DFT results

- Fe3O16P4V (space group #6): r2SCAN+U gap slope with pressure -17.9 meV/GPa, calculated gap slope with log volume 1.11 eV, calculated least direct gap slope with log volume 1.12 eV, log moment slope with log volume 0.04, hydrostatic bulk modulus 61.9 GPa
- MgO10V4 (space group #2): HSE06 sizes of the largest moments within atomic spheres (V) 0.69 μB
- As4In2MgSn (space group #121), mobile holes (h⁺): HSE06 + SOC Seebeck coefficient at 600 K (doping 1e+18 per cm³) 572 μV/K, Seebeck coefficient at 600 K (doping 1e+19 per cm³) 376 μV/K, Seebeck coefficient at 600 K (doping 1e+20 per cm³) 195 μV/K, Seebeck coefficient at 600 K (doping 1e+21 per cm³) 80 μV/K
- Al3PdSc2 (space group #194): r²SCAN interband ε2 (0.5 eV) 71, interband ε2 (0.75 eV) 55, interband ε2 (1 eV) 31, interband ε2 (1.25 eV) 25, interband ε2 (1.5 eV) 24, interband ε2 (2 eV) 18
- AgCeCl8Na2 (space group #2): r2SCAN+rVV10 energy above hull 42 meV/atom, cohesive energy 3.47 eV/atom, density 3.05 g/cm³
- I2RbTl (space group #166), (10-10) facet, thickness t = 5.8 Å: r²SCAN (remark: doubtful: a label or description may not fit the structure that was computed) distance between the film's outermost nuclei 8.880 Å
- CaGaIrSn (space group #12), Ir-193 Mossbauer data: r²SCAN isomer shift against Ir metal (Ir) 0.34 mm/s
- wurtzite-stannite Cu2HgGeS4 (space group Pmn21), Cr on Cu's site: r2SCAN with HSE06 band edges zero phonon line (hole capture at charge 0) 0.94 eV, relaxation energy (hole capture at charge 0) 0.14 eV, emission peak if radiative (hole capture at charge 0) 0.80 eV, emission width at 300 K (hole capture at charge 0) 0.20 eV
- GaH4K (space group #137): r²SCAN energy above hull 12 meV/atom, cohesive energy 2.41 eV/atom, density 2.01 g/cm³
- MoNbW (space group #107): N12 density of states within about 0.2 eV of the Fermi level 0.428 states/eV per atom, mean Fermi velocity 7.616 10⁵ m/s
- As7B6In (space group #146): r²SCAN elastic constant C13 42.77 GPa, elastic constant C33 284.0 GPa, elastic constant C44 93.17 GPa, Poisson's ratio (Hill average) 0.170, Vickers hardness (empirical estimate) 15.35 GPa, longitudinal speed of sound in a polycrystal 6.860 km/s
- MoNaO2 (space group #2), temperature: 300: r²SCAN lattice thermal conductivity in its best direction at 300 K by the Boltzmann equation in r2SCAN 13.32 W/(m K), mean lattice thermal conductivity with one isotope of each element at 300 K by the Boltzmann equation in r2SCAN 10.73 W/(m K), share of the heat-carrying phonons' scattering that is by four-phonon collisions at 300 K by the Boltzmann equation in r2SCAN 11.3 %, free path beyond which half of the heat is carried at 300 K by the Boltzmann equation in r2SCAN 39.2 nm, lattice thermal conductivity along a at 300 K by the Boltzmann equation in r2SCAN 13.28 W/(m K), lattice thermal conductivity along b at 300 K by the Boltzmann equation in r2SCAN 12.15 W/(m K)
- Ba2PdAu4Ga3 (space group P-4m2): r²SCAN field gradient Vzz (Ba) -1.42 ×10²¹ V/m², quadrupole coupling size (Ba) 8.10 MHz, highest NQR line (Ba) 4.05 MHz, field gradient Vzz (Pd) 1.78 ×10²¹ V/m², field gradient's asymmetry (Pd) 0.00
- AgGaMg2S4 (space group #121), T/K = 300: r²SCAN cubic forces at classical thermal displacements percent of harmonic 21, four phonon percent of heat carrying phonons scattering 20, tunnelling percent of conductivity 5
- AgCu2PSe4 (space group #121): r2SCAN + SOC (remark: The undoped crystal's own electrons and holes change the coefficient by 10 μV/K or more up to 10¹⁸ per cm³ at 600 K and up to 10¹⁹ at 900 K, and the second set's often at heavier doping and lower temperature too. Those values, of which some even have their sign reversed, hang on the gap, and on giving electrons and holes the same relaxation time. r2SCAN usually makes a gap too narrow. HSE06 gives these bands a gap of 1.22 eV) undoped Seebeck coefficient (a, 300 K) -551 μV/K, undoped Seebeck coefficient (a, 600 K) -259 μV/K, undoped Seebeck coefficient (a, 900 K) -160 μV/K, undoped Seebeck coefficient (c, 300 K) -538 μV/K, undoped Seebeck coefficient (c, 600 K) -289 μV/K, undoped Seebeck coefficient (c, 900 K) -156 μV/K
- Cl2Eu (space group #62), (100) facet, terminated by Cl over Cl: r2SCAN+rVV10 moment within spheres of topmost atoms (Eu) 6.86 μB
- SSeSi (space group #65): r2SCAN+rVV10 electrons per atom (filled shells, Si 3p) 2.2, electrons per atom (filled shells, Se 4p) 4.4, band centre from the valence band top (filled shells, Se 4p) -2.30 eV, electrons per atom (filled shells, S 3p) 4.5, band centre from the valence band top (filled shells, S 3p) -2.85 eV
- SnMoS4 (space group Cm): r2SCAN+rVV10 lattice constant a 11.94 Å, lattice constant b 3.375 Å, lattice constant c 6.192 Å, density 4.620 g/cm³, mean distance to the nearest neighbour 2.448 Å, β of the conventional cell 98.93 °
- AgInMgPd (space group #216): r²SCAN plasma energy 8.2 eV, root mean square Fermi speed 1.26 ×10⁶ m/s, states of both spins at Fermi level 0.28 per eV per atom, electron phonon coupling lambda 0.33, transport electron phonon coupling 0.37, phonon energy below which half of the transport coupling lies 8.9 meV
- V2FePt (space group P4/mmm): r²SCAN states at Fermi level with spin-orbit coupling 0.72 per eV per atom, cohesive energy with spin-orbit coupling 4.99 eV/atom
- Cu2GaS4Tl (space group #121): r²SCAN states at Fermi level with spin-orbit coupling 0.00 per eV per atom
- amorphous GaAlZnOx (Ga:Al:Zn = 39:31:30): r2SCAN with HSE06's shift (remark: a learned potential made the glass) refractive index at 633 nm 1.834
- CaCu2In5 (space group #71): r²SCAN elastic constant (C44) 31.4 GPa, elastic constant (C55) 22.4 GPa, elastic constant (C66) 31.2 GPa
- F7Ni2RbTl2 (space group #139): r2SCAN+U electrons per atom (filled shells, Ni 3d) 8.1, band centre from the valence band top (filled shells, Ni 3d) -2.12 eV, electrons per atom (filled shells, F 2p) 5.7, band centre from the valence band top (filled shells, F 2p) -2.96 eV
- BC2F2LiO4 (space group #63): GW (G₀W₀@r2SCAN) calculated band gap 8.41 eV
- Ba4Sr5 (space group #139): r²SCAN states at the Fermi level 1.10 per eV per atom
- AuCs (space group #63): r²SCAN nearest neighbours (Au–Au) 2.94 Å, nearest neighbours (Cs–Au) 3.60 Å
- As4CoNi (space group #10): r²SCAN formation energy -0.28 eV per atom
- Rh4SnZn3 (space group #123): r²SCAN field gradient Vzz (Rh) -2.03 ×10²¹ V/m², field gradient's asymmetry (Rh) 0.92, field gradient Vzz (Sn) 0.94 ×10²¹ V/m², field gradient's asymmetry (Sn) 0.00
- C2Ge3Mo4SiSr2 (space group #107): vdW-DF-cx (remark: doubtful: it includes the strain energy of another functional's geometry) formation energy -0.32 eV per atom
- Cu2AuTaTe4 (space group P-42m), carriers: holes: a thermal average over PBEsol's bands (fitted to HSE06's, with spin-orbit coupling) holes' conductivity mass on HSE06's bands 0.391 mₑ
- CeFeO12W3 (space group #2): r2SCAN+U energy above hull 5 meV/atom, density 6.84 g/cm³